First-principles data

1. Ca4 La1 Sb4 [P6322]: HSE computed E_gap 0.00 eV
2. Ba3 Pb5 S8 [R3m]: DD-r2SCANH with spin-orbit coupling computed E_gap 1.65 eV
3. Bi1 Li1 O8 W2 [I-4]: HSE computed E_gap 4.24 eV
4. Br1 F2 Sn1 Tl1 [Ima2]: an optimally tuned hybrid with spin-orbit coupling computed E_gap 4.07 eV
5. delafossite CuAlO2 [R-3m], -2% biaxial strain in the (0001) plane: WC computed E_gap 1.94 eV
6. B3 N4 Sc1 [P-43m]: HSE computed E_gap 4.22 eV
7. B2 Cl3 I3 [P-6]: HSE computed E_gap 3.55 eV
8. C1 F2 Sc1 Y1 [R-3m]: r2SCAN+rVV10 computed E_gap 1.29 eV
9. LiSrSb [Pnma]: DD-RSH-CAM with spin-orbit coupling computed E_gap 1.10 eV
10. Au1 Br5 Pb2 [P21/c]: HSE computed E_gap 2.87 eV
11. B1 Ga1 P2 [P-4m2]: GGA-PBEsol computed E_gap 0.23 eV
12. I1 Sb1 Se1 [P3m1]: HSE computed E_gap 1.59 eV; vs expt.: I1 Sb1 Se1 (SbSI type, Pnma): band gap = 1.61 eV
13. B2SeS2 [Cm]: HSE computed E_gap 2.92 eV
14. langbeinite-type Cs2Mg2W3O12: HSE computed E_gap 6.39 eV
15. Rb1 Se6 Sn2 Tl1 [P1]: HSE computed E_gap 1.92 eV
16. Be2 C1 [Fm-3m]: GW (G₀W₀@PBE) computed E_gap 1.97 eV
17. Bi1 Se2 Tl1 [P3m1]: r2SCAN+rVV10 computed E_gap 0.42 eV
18. Nd2CuO4 [Cmce]: HSE (remark: 4f levels left out) computed E_gap 3.30 eV
19. B2 C1 Co2 Lu1 [I4/mmm], no spin: r²SCAN computed E_gap 0.00 eV
20. B1 Cs1 H4 S4 [Cc]: HSE computed E_gap 5.08 eV
21. Cs2PdBi2 [Cmcm]: r2SCAN+rVV10 computed E_gap 0.80 eV
22. Ga2SeS [P-3m1], P-3m1 order with 0% unlike pairs: PBE0@PBE computed E_gap 2.61 eV